Simulation summary

crystal & symmetry & case & functional & result \\
\hline
MnHfAs$_{2}$ & P$\bar{3}$m1, #164 & - & r2SCAN & density 8.33 g/cm³; energy above competing phases -35 meV/atom; cohesive energy 4.67 eV/atom; states at Fermi level 0.34 per eV per atom \\
Cd2SSe & P-4m2 & -0.8% biaxial strain in the (001) plane & revTPSS & hole mass (harmonic mean over directions) 0.239 m_e; energy relative to the unstrained cell 0.521 meV/atom; mean in-plane stress, positive in tension -0.294 GPa \\
Co$_{2}$CsF$_{7}$ & I4/mcm, #140 & - & r²SCAN+U & largest atomic moment 3.09 μB; magnetisation 0.00 T; lead of parallel spins over the best other order -134 meV per magnetic atom \\
RbClO$_{4}$Ne & F$\bar{4}$3m, #216 & - & r2SCAN & density 3.04 g/cm³; energy above competing phases 39 meV/atom; cohesive energy 2.53 eV/atom \\